Simulation summary

Calculations on KAl₂(PO₄)₂(OH)·4H₂O (Pba2, orthorhombic) with r²SCAN+rVV10 yield an exfoliation energy of the unrelaxed monolayer of 254.6 meV Å⁻², a d_interlayer (bulk) of 5.45 angstrom and a shortest interlayer contact of 1.68 angstrom.